Q: What does PBEsol+DMFT give for Ti<sub>6</sub>N in P-31m, No. 162 (+0.5% biaxial strain in the (0001) plane)?
A: The linear specific heat coefficient γ is 19.124 mJ/(mol K²).